| formula | symmetry | system | functional | remark | result |
|---|---|---|---|---|---|
| Cu0.062Ga0.938N | P63mc | statistically disordered mixed crystal | DFT-r2SCAN | - | mean sizes of spin moments in atomic spheres (Cu) 0.75 μB; mean sizes of spin moments in atomic spheres (N) 0.06 μB |
| Y0.125Gd0.875VO3 | Pnma | statistically disordered mixed crystal | r2SCAN+U | - | mean sizes of spin moments in atomic spheres (Gd) 6.84 μB; mean sizes of spin moments in atomic spheres (V) 1.52 μB |
| V0.133Al0.867Sb | F-43m | statistically disordered mixed crystal | r2SCAN+rVV10 | - | mean sizes of spin moments in atomic spheres (V) 2.07 μB |
| Zr0.625Mn0.375O2 | P21/c | random alloy | DFT-r2SCAN | The cell didn't keep the structure that is given, since its atoms lie 0.29 Å (rms) from their sites, so its values are those of a distorted form | mean sizes of spin moments in atomic spheres (Mn) 2.47 μB |
| Mg0.5Ni0.5PdF6 | R-3 | statistically disordered mixed crystal | r2SCAN+U | - | mean sizes of spin moments in atomic spheres (Ni) 1.73 μB |
| Co21Ge1.5W0.5B6 | Fm-3m | statistically disordered mixed crystal | DFT-r2SCAN | - | mean sizes of spin moments in atomic spheres (Co) 1.31 μB; mean sizes of spin moments in atomic spheres (W) 0.10 μB; mean sizes of spin moments in atomic spheres (B) 0.08 μB |